Crystal	Symmetry	System	Method	Remark	Result
Ga2SbP	I-42d	Sb vacancy, in the growth that favours it most	r2SCAN with HSE06 band edges	further charges may be stable	formation energy for EF in the middle of the band gap 2.73 eV
C₁₁H₁₅NO₂	P2₁, no. 4	-	r2SCAN+rVV10	-	formation energy relative to the convex hull 141 meV/atom; cohesive energy of the solid 4.72 eV atom⁻¹; crystallographic density Dx 1.35 g/cm³
YBa₅S₆	C2/m, no. 12	-	r2SCAN+rVV10	-	interband ε2 at 3 eV 0.09; interband ε2 at 5 eV 3.7
Pd₃NiHf₃As₄	Pm, no. 6	-	r2SCAN meta-GGA	-	g(EF) 0.10 per eV per atom
GdPtSb	F-43m	-	r2SCAN and HSE06	-	position of the strongest infrared absorption band 151 cm-1; highest infrared intensity among the vibrational modes 48.3 km/mol; sum of infrared (IR) band intensities 94.0 km/mol; wavenumber of the highest-lying longitudinal polar phonon 153 cm-1
monazite-type CaSO₄	-	evaluated at temperature T = 600 K	r2SCAN meta-GGA	-	intragrain lattice thermal conductivity along a for a grain size of 100 nm 1.4 W/mK; b-axis lattice thermal conductivity of a single 100 nm grain 1.2 W/mK; c-axis κph within one 100 nm crystallite 1.3 W/mK
monoclinic MoGd₂O₆	-	evaluated at temperature T = 600 K	r2SCAN meta-GGA	-	cubic force at classical thermal amplitudes (% of harmonic) 20; percentage share of four-phonon interactions in the scattering of heat-conducting phonons 10; percent of lattice heat conduction due to interband phonon tunneling 41
Ta2VRu5	Pbam	-	r2SCAN meta-GGA	-	lattice parameter along the a axis 5.344 Å; b lattice parameter 10.34 Å; unit cell dimension c 4.226 Å; crystallographic density Dx 13.06 g/cm³; ⟨dNN⟩ 2.551 Å; minimum atomic pair distance r_min 2.480 Å
Zr₃Cu₂Tl₂S₈	C2/m, no. 12	-	r2SCAN meta-GGA	-	formation energy relative to the convex hull 0.0 meV/atom; cohesive energy of the solid 4.82 eV atom⁻¹; crystallographic density Dx 5.21 g/cm³; formation energy per atom including spin-orbit coupling -1.289 eV atom⁻¹
TiTa6MnFe8Sb8	F-43m	-	r2SCAN meta-GGA	-	modulus of elasticity in shear 81 GPa; modulus of elasticity in tension 209 GPa
Co₅Fe	C2/m, no. 12	-	r2SCAN meta-GGA	-	magnetic moment per atom 1.98 Bohr magnetons per atom
(110) Ni₂Th₄C₅ surface	Pmmm, no. 47	spin-restricted	r2SCAN meta-GGA	-	specific surface energy 1.12 J/m²